{"compound": "Ta2NiAs", "space_group": "Amm2", "method": "r²SCAN", "EFG tensor eigenvalue Vzz for Ni [×10²¹ V/m²]": -2.32, "quadrupole asymmetry parameter for nickel": 0.74, "size of the Ni NMR quadrupolar coupling CQ [MHz]": 9.08, "frequency of the uppermost Ni NQR line [MHz]": 4.94, "EFG tensor eigenvalue Vzz for As [×10²¹ V/m²]": 3.55, "quadrupole asymmetry parameter for arsenic": 0.66}
{"compound": "BaLaInSe4", "space_group": "P21/m", "method": "r2SCAN+rVV10", "occupation n_5p per Ba atom": 6.0, "occupied Ba 5p band center relative to the valence band maximum [eV]": -13.05, "occupation n_5d per La atom": 1.7, "occupation n_4f per La atom": 0.2, "occupied La 4f band center relative to the valence band maximum [eV]": -1.45, "occupation n_5s per In atom": 1.0}
{"compound": "CuAuGa2S4", "space_group": "I-4", "system": "electrons", "method": "HSE06+SOC", "thermoelectric power at 600 K and a carrier density of 1e+18 cm⁻³ [uV/K]": -357, "thermoelectric power at 600 K and a carrier density of 1e+19 cm⁻³ [uV/K]": -173, "thermoelectric power at 600 K and a carrier density of 1e+20 cm⁻³ [uV/K]": -55}
{"compound": "RbGa3(SeO3)2F6", "space_group": "P63mc, no. 186", "system": "at 300 K", "method": "r²SCAN", "lattice thermal conductivity κL [W/m·K]": 1.4, "lattice thermal conductivity κ_pure of isotopically pure material [W/m·K]": 1.4, "lattice thermal conductivity at a crystallite size of 100 nm [W/m·K]": 1.2, "lattice thermal diffusivity [mm²/s]": 0.61, "CV [MJ/(m³ K)]": 2.25, "heat-capacity-weighted anharmonic phonon linewidth as a percentage of frequency": 3.4}